Simulation summary

## Cs2LiGdI6 (Fm-3m)
r2SCAN+rVV10 results
DOS-weighted average of E − E_VBM over occupied I 5p states: -1.32 eV

## hexagonal Y2NS (P63/mmc, hexagonal)
r2SCAN results
ρλ product along the least favorable axis: 57.0 ×10⁻¹⁶ Ω m²

## hexagonal TiCuSn (P63mc, hexagonal)
r2SCAN results
α_V/3 at 100 K: 4.4 ×10⁻⁶ K⁻¹
α_V/3 at 200 K: 7.3 ×10⁻⁶ K⁻¹
α_V/3 at room temperature: 8.1 ×10⁻⁶ K⁻¹
α_V/3 at 400 K: 8.4 ×10⁻⁶ K⁻¹
α_V/3 at 500 K: 8.6 ×10⁻⁶ K⁻¹
α_V/3 at 700 K: 8.9 ×10⁻⁶ K⁻¹

## monoclinic Mn2Cr(PO4)3 (C2/c, monoclinic)
r2SCAN+U results
electron effective mass m* parallel to the reciprocal axis a*: 0.85 m0
m_e*[010]: 2.3 m0
m_e*[001]: 2.8 m0

## hexagonal Sc3Ag4Ge2 (P-62m, hexagonal)
r2SCAN results
ε′(633 nm): 6.5
absorptive part ε_2 of the complex permittivity for 633 nm light: 21

## Mg2SiO4 (I-42d)
r2SCAN results
bulk elastic modulus: 60 GPa
experimental value: Mg2SiO4 (forsterite): bulk modulus 129 GPa (298 K, adiabatic, polycrystalline average)

## tetragonal Sc2GeSe (I41/amd, tetragonal), (100) surface plane
r2SCAN results
E_surf: 0.7 J/m²

## CdI2-type hafnium(IV) sulfide, +1.5% equibiaxial strain in (0001)
rev-vdW-DF2 results
E_strain: 4.769 meV atom⁻¹
mean in-plane normal stress in the tension-positive convention: 2.343 GPa

## rhombohedral ZrNi4Ga2Al (R-3m, rhombohedral)
r2SCAN results
CIELAB lightness L*: 78
color coordinate a*: -4
CIELAB b* (+ yellow, − blue): 10
C* (CIELAB color): 11

## cubic SrVO3 (Pm-3m)
r2SCAN+U results
ρ: 5.45 g/cm^3
Fermi-level density of states: 0.272 per eV per atom

## orthorhombic MoNi (Pmma, orthorhombic)
PET-MAD-S 1.6 (machine-learned potential) results
min. optical phonon freq. at Γ (imag. as negative): 87.11 cm-1

## Zr2BBi (P63/mmc)
r2SCAN results
unscreened Drude plasma energy: 4.58 eV
smallest principal Drude plasma energy ħω_p: 4.25 eV
lowest plasmon frequency: 6.51 eV
LSPR quality factor −ε′/ε″ (λ = 633 nm): 0.16
opaque-surface solar absorptance α_sol: 44 %
daylight transmittance of a 10 nm film: 27 %

## tetragonal MgAuCu2 (I4/mmm, tetragonal), (100) surface plane, 3.9 Å thick layer
HSE06 results
density of electronic states g(E) within roughly 0.2 eV on either side of the Fermi level: 0.356 states/eV per atom

## triclinic SrSc2(SeO3)4 (P-1, triclinic), La substituting for Sr
r2SCAN with HSE06 band edges results
zero-phonon line for hole capture in charge state -1: 2.88 eV
reorganization energy for hole capture by the q = -1 defect: 1.24 eV
mean phonon energy ħω for hole capture at q = -1: 57 meV
lower bound on the electron–phonon coupling strength (Huang–Rhys S) for hole capture at defect charge -1: 21.7
classical hole capture barrier from the configuration coordinate diagram (initial charge -1): 0.54 eV
E_em (radiative h⁺ capture, initial charge -1): 1.64 eV

## cubic MnFe2Si (Fm-3m, cubic), [110], [001] shear strain component = +2.4%
MACE-MPA-0 (machine-learned potential) results
min. optical phonon freq. at Γ (imag. as negative): 191.5 cm-1

## tetragonal RuCoNi2Si8 (P4/mmm, tetragonal)
HSE06 results
elastic stiffness constant C33: 248.2 GPa
elastic stiffness constant C44: 88.83 GPa
Hill-averaged Poisson ratio: 0.359
speed of sound (longitudinal, polycrystalline): 7.132 km/s
transverse elastic wave velocity in the polycrystal: 3.347 km/s
Debye temperature from elastic constants: 474.7 K

## Y3PdAl3Ge2 (P-62m)
r2SCAN results
electric field gradient V_zz at Al: -1.84 ×10²¹ V/m²
EFG asymmetry (Al): 0.01
size of the Al NMR quadrupolar coupling C_Q: 6.53 MHz
highest pure quadrupole resonance frequency of aluminum: 1.96 MHz
electric field gradient V_zz at Ge: -10.4 ×10²¹ V/m²
EFG asymmetry (Ge): 0.00

## YAu2GaAl (P4/nmm)
r2SCAN results
Y 4d orbital occupancy per atom: 2.0
E_F-referenced center of mass of the occupied Y 4d partial DOS: -2.34 eV
Au 5d orbital occupancy per atom: 9.5
E_F-referenced center of mass of the occupied Au 5d partial DOS: -5.56 eV
Ga 4s orbital occupancy per atom: 1.2
E_F-referenced center of mass of the occupied Ga 4s partial DOS: -6.87 eV

## tetragonal CaIrSi3 (I4mm, tetragonal), (100) surface plane
r2SCAN results
work function Φ: 4.1 eV

## CuAl2-type iron hemiboride, at 4 gigapascals
MACE-MPA-0 (machine-learned potential) results
remark: without LO-TO splitting
highest optical phonon frequency at Γ: 535 cm-1

## orthorhombic Ta2NbIr (Ama2, orthorhombic)
r2SCAN results
abs. cross section per particle volume (small sphere in water, 400–700 nm): 9.1 μm²/μm³
abs. cross section per particle volume (small sphere in water, 700–1350 nm): 3.2 μm²/μm³

## monoclinic In2AlP2As (Cm, monoclinic)
PBEsol results
hole effective mass m_h* harmonically averaged over directions: 0.160 m0
G_Hill: 33.77 GPa
modulus of elasticity (Hill average): 86.97 GPa
highest Gamma-point phonon wavenumber of the calculated cell: 402.5 cm-1
Hill-averaged Poisson ratio: 0.288
Vickers hardness (empirical model): 5.099 GPa

## orthorhombic YAg (Cmcm, orthorhombic)
HSE06 results
computed electronic band gap: 0.0 eV
experimental value: YAg (B2 (CsCl type), Pm-3m): band gap 0 eV (a metal, no gap)

## orthorhombic Li2MgBr4 (Cmmm, orthorhombic), (010) surface plane, Br termination above 2 Li, from the bulk band edges
HSE06 results
valence band maximum below the vacuum level: 7.7 eV